| compound | space group | method | θD [K] | experimental value |
|---|---|---|---|---|
| rocksalt OV | - | HSEsol | 676 | Debye temperature = 614 K |
| CaO | - | r2SCAN0 | 690 | Debye temperature = 673 K (298 K, from elastic constants, sound velocities) |
| rocksalt FRb | Fm3̄m | B3LYP | 225 | Debye temperature = 228 K |